Calculated properties

* trigonal La1 Y2 in P$\bar{3}$m1, No. 164: r²SCAN (remark: metallic, and in good metals electrons carry most of the heat) Pugh's ratio B/G 1.58, longitudinal acoustic velocity 3.49 km/s, S-wave velocity V$_S$ 2.05 km/s, mean acoustic wave velocity 2.27 km/s, θ$_{Debye}$ 207 K, κ$_{ph}$,min 0.39 W/(m·K)
* orthorhombic Ga2 Nd1 Ni1 in Cmmm, No. 65: r²SCAN (remark: metallic, and in good metals electrons carry most of the heat) Pugh's ratio B/G 1.78, longitudinal acoustic velocity 4.77 km/s, S-wave velocity V$_S$ 2.70 km/s, mean acoustic wave velocity 3.00 km/s, θ$_{Debye}$ 336 K, κ$_{ph}$,min 0.80 W/(m·K)
* hexagonal Ba1 C1 Co1 F2 O3 in P6$_3$, No. 173: r2SCAN+U Pugh's ratio B/G 2.13, longitudinal acoustic velocity 4.75 km/s, S-wave velocity V$_S$ 2.55 km/s, mean acoustic wave velocity 2.85 km/s, θ$_{Debye}$ 365 K, κ$_{ph}$,min 1.0 W/(m·K)
* tetragonal B2 Fe2 La1 in I4/mmm, No. 139: r²SCAN (remark: metallic, and in good metals electrons carry most of the heat) Pugh's ratio B/G 1.98, longitudinal acoustic velocity 5.74 km/s, S-wave velocity V$_S$ 3.15 km/s, mean acoustic wave velocity 3.51 km/s, θ$_{Debye}$ 437 K, κ$_{ph}$,min 1.2 W/(m·K)